Calculations on MnHg2Cs3Cl9 (space group No. 166) with r2SCAN+U+rVV10 yield an E_above_hull of 13 meV atom⁻¹, a ρ_calc of 4.42 g/cm3 and a ΔE_f with SOC of -1.601 eV/atom. Calculations on Ca11(CN2)2N6 (space group P42/mnm) with DFT-r2SCAN yield an E_above_hull of 3 meV atom⁻¹, an atomization energy per atom of 4.74 eV/atom and a ρ_calc of 2.68 g/cm3. With r2SCAN+rVV10, we obtain for AgPu2S4 (space group Fd-3m) an E_above_hull of 71 meV atom⁻¹, an atomization energy per atom of 4.78 eV/atom, a ρ_calc of 6.66 g/cm3 and a ΔE_f with SOC of -1.523 eV/atom. With DFT-r2SCAN, we obtain for CeZnPN (space group R-3m) an E_above_hull of 0.0 meV atom⁻¹, an atomization energy per atom of 4.59 eV/atom and a ρ_calc of 6.04 g/cm3.